Simulation summary

[r2SCAN] Ta3V on an a-ZrO2 substrate (remark: a learned potential made the glass; this method failed a lab check: effective work function on HfO₂): effective work function = 4.048 eV
[r2SCAN] Fe3Tc on an a-ZrO2 substrate (remark: a learned potential made the glass; this method failed a lab check: effective work function on HfO₂): effective work function = 4.36 eV
[r2SCAN] crystalline MoVN2 on an a-Al2O3 substrate, interfacial oxygen 7 nm⁻² (remark: a learned potential made the glass; this method failed its lab check): effective work function = 6.075 eV
[r2SCAN] Ti on an a-SiO2 substrate (remark: a learned potential made the glass): effective work function = 3.737 eV, work function of the parted electrode = 3.540 eV, unrelaxed work of separation = 3.264 J/m²
[r2SCAN] crystalline Nb3TaC4 on an a-HfO2 substrate, interfacial oxygen 4.5 nm⁻² (remark: a learned potential made the glass; this method failed its lab check): effective work function = 3.905 eV
[r2SCAN] crystalline W3ZrN4 on an a-HfO2 substrate, interfacial oxygen 7 nm⁻² (remark: a learned potential made the glass; this method failed its lab check): effective work function = 4.974 eV
[r2SCAN] LaNb on an a-SiO2 substrate (remark: a learned potential made the glass): effective work function = 3.080 eV, work function of the parted electrode = 2.684 eV
[r2SCAN] largely disordered LaTl on amorphous HfSiO4 with 4.5 O/nm² between them (remark: a learned potential made the glass; this method failed its lab check): effective work function = 3.642 eV
[r2SCAN] Y3Zr on an a-SiO2 substrate (remark: a learned potential made the glass): effective work function = 3.279 eV, work function of the parted electrode = 2.929 eV
[r2SCAN] GaNi on an a-HfO2 substrate (remark: a learned potential made the glass; this method failed a lab check: effective work function on HfO₂): effective work function = 4.084 eV
[r2SCAN] crystalline Nb3HfC4 on an a-HfSiO4 substrate, interfacial oxygen 4.5 nm⁻² (remark: a learned potential made the glass; this method failed its lab check): effective work function = 4.209 eV
[r2SCAN] NbRu on an a-HfO2 substrate (remark: a learned potential made the glass; this method failed a lab check: effective work function on HfO₂): effective work function = 3.907 eV